formula; symmetry; functional; remark; result
AlNi2Si; P63/mmc, no. 194; r²SCAN; -; total spin moment 0.00 μB/formula unit
Ba2F4TeZn; Amm2, no. 38; r²SCAN; -; net magnetic moment 0.00 μB per formula unit
Ca2BiO4; Fd-3m; r²SCAN; -; net magnetic moment 0.00 μB/formula unit
FePd7; P63/mmc, no. 194; r²SCAN; -; net magnetic moment 6.0 μB per formula unit
AcBCNi; P4/nmm, no. 129; r²SCAN; -; total spin moment per formula unit 0.00 μB
Pb2FeTaO6; P4/mmm; r²SCAN; "not the ground state; doubtful: the k-mesh, or the interpolation on it, may be too coarse"; magnetic moment 4.89 μB per formula unit
Cl2Fe; P42/mnm, no. 136; GGA-PBEsol; not the ground state; magnetic moment per formula unit 4.00 μB
Li2MnO6Si; P21/m, no. 11; r²SCAN; -; total spin moment 0.00 μB/formula unit
As5Cr3EuTi; R3m, no. 160; r²SCAN; -; total magnetic moment 4.3 μB per formula unit
O12PbSn3Zn4; R3, no. 146; r²SCAN+rVV10; -; net moment 0.00 μB/formula unit
S2Se2VW; P3m1, no. 156; DFT-LDA; -; magnetic moment per formula unit 0.48 μB
Cl4OV2; Pmmn, no. 59; r²SCAN+U+rVV10; -; magnetic moment 0.00 μB/formula unit
Co3FeMnNi2Pd; P-1, no. 2; GGA-PBEsol; another spin order may be lower; total spin moment 11.72 μB/formula unit
C4V5; I4/m, no. 87; GGA-PBEsol; -; total spin moment per formula unit 0.00 μB
Fe5IrPt2; I4/mmm, no. 139; r²SCAN; -; net magnetic moment 17.17 μB/formula unit
C2Fe3Ga2Nb3; P-4m2, no. 115; GGA-PBE; another spin order may be lower; magnetic moment 5.53 μB per formula unit